{"compound": "orthorhombic CuAg2Zn3", "space_group": "Cmmm, no. 65", "method": "r²SCAN", "hull distance [meV atom⁻¹]": 35, "cohesive energy of the solid [eV atom⁻¹]": 2.39, "electronic density of states at the Fermi level N(E_F) [per eV per atom]": 0.22, "unenhanced Sommerfeld coefficient γ [mJ/(mol K²)]": 3.06, "ρ_calc [g/cm3]": 9.07}
{"compound": "monoclinic Nb2Cu2B", "space_group": "C2/m, no. 12", "method": "PET-MAD, harmonic, at constant volume, on a structure that the potential relaxed and DFT didn't", "MLIP harmonic C_V(298 K) [J/(mol K)]": 108.5}
{"compound": "Sr6Pd3Ag", "space_group": "P21/m", "method": "r²SCAN", "hull distance [meV atom⁻¹]": 56, "cohesive energy of the solid [eV atom⁻¹]": 3.00, "electronic density of states at the Fermi level N(E_F) [per eV per atom]": 0.47, "unenhanced Sommerfeld coefficient γ [mJ/(mol K²)]": 11.0, "ρ_calc [g/cm3]": 4.57}
{"compound": "amorphous La61Al39 oxynitride with 5% N", "method": "r2SCAN+rVV10", "remark": "a learned potential made the glass", "vibrational entropy at room temperature [k_B per atom]": 2.63, "E_ZPE [meV atom⁻¹]": 64.9}